DFT results

formula & space group & case & method & remark & result \\
\hline
Au4Ag4Sb & I4/mmm, #139 & - & r²SCAN & - & principal EFG component Vzz at the Ag site 1.61 ×10²¹ V/m²; ηQ(Ag) 0.64; principal EFG component Vzz at the Sb site -14.3 ×10²¹ V/m²; ηQ(Sb) 0.00; magnitude of the Sb quadrupole coupling constant 187 MHz; maximum antimony nuclear quadrupole resonance (NQR) frequency 56.1 MHz \\
melt-quenched amorphous silicon oxynitride (SiO0.364N1.091) & - & - & r2SCAN+rVV10 & a learned potential made the glass & volumetric mass density 2.91 g cm⁻³ \\
Zn2Au6Ca & P6/mmm, #191 & - & r²SCAN & - & principal EFG component Vzz at the Ca site 1.59 ×10²¹ V/m²; ηQ(Ca) 0.00; magnitude of the Ca quadrupole coupling constant 1.57 MHz; maximum calcium nuclear quadrupole resonance (NQR) frequency 0.337 MHz; principal EFG component Vzz at the Zn site -7.61 ×10²¹ V/m²; ηQ(Zn) 0.00 \\
RbPaSe2S & P4/mmm & - & r2SCAN+rVV10 & - & calculated direct band gap with SOC 0.80 eV \\
Ba5Se4S & Immm, #71 & K at the Ba position (K_{Ba}), 2a site at (0, 0, 0) & r2SCAN+rVV10 with HSE06 band edges & further charges may be stable & (−/0) CTL above the VBM 0.34 eV; (−/0) CTL below the CBM 2.50 eV \\
CsGe2VBr8 & P-3, #147 & - & HSE06 & - & maximum magnitude of the atomic-sphere moment μ(V) 1.83 μB \\
PbSnGe2Te4 & R3m & temperature: 600, bands: hse06, carriers: electrons, doping: 19 & strained cells' levels (r2SCAN, without spin-orbit coupling) & - & electron deformation potential 2.5 eV \\
Na2IrAgH6 & P-3m1 & - & r²SCAN & - & hull distance 47 meV per atom; cohesive energy (E_coh) 2.92 eV/atom; crystal density 4.67 g cm⁻³; E_form (SOC) -0.299 eV/atom \\
C12H11N3O2 & P-1, #2 & - & r2SCAN+rVV10 & - & bulk modulus B0 13 GPa \\
TiV2Al & F-43m & - & r²SCAN & - & ε′(633 nm) 2.5; imaginary part of the dielectric function at 633 nm 21 \\
TaRbTe3 & P6_3/mmc, #194 & - & r2SCAN+rVV10 & - & interband imaginary permittivity ε″ at 0.5 eV 10; interband imaginary permittivity ε″ at 0.75 eV 6.1; interband imaginary permittivity ε″ at 1 eV 14; interband imaginary permittivity ε″ at 1.25 eV 20; interband imaginary permittivity ε″ at 1.5 eV 16; interband imaginary permittivity ε″ at 2 eV 7.0 \\
KVH2P2O6 & Cmc2_1, #36 & - & r2SCAN+U & - & phonon cutoff frequency 2557 cm^-1; phonon band centre 618 cm^-1; ΘD from the first moment of the phonon DOS 1186 K; maximum phonon gap 1339 cm^-1; zero-point energy (ZPE) 115.0 meV per atom; isochoric specific heat capacity (298 K) 0.725 J/g·K \\